DFT results

- (C2HN3Cl2)(Cl2) [P-1]: r²SCAN+D3 net magnetization 0.00 μ_B/atom
- rutile MnF₂ [P4₂/mnm]: hybrid DFT (HSE06) net magnetization 0.00 μ_B/atom
- Tl₅Co₂Cl₁₀ [P2]: r²SCAN+U net magnetization 0.29 μ_B/atom
- SrPdAl [Cmcm]: DFT (r2SCAN) net magnetization 0.00 μ_B/atom
- BaCo2P2 [I4/mmm]: DFT (r2SCAN) (remark: the magnetic order is undecided) net magnetization 0.21 μ_B/atom
- Os₂AgAu₂Al₃ [P4mm]: DFT (r2SCAN) net magnetization 0.00 μ_B/atom
- Mo₂O₃ [R-3c]: r²SCAN+U+rVV10 net magnetization 0.00 μ_B/atom
- MgTiVB6 [P-6m2]: DFT-PBE net magnetization 0.00 μ_B/atom
- ScZrN₂ [R-3m]: DFT (r2SCAN) net magnetization 0.00 μ_B/atom
- SrPb2F6 [P-3m1]: DFT (r2SCAN) net magnetization 0.00 μ_B/atom
- Ba₂MnTcO₆ [R3m]: r²SCAN+U net magnetization 0.00 μ_B/atom
- PdAs [Fm-3m]: DFT-PBEsol net magnetization 0.00 μ_B/atom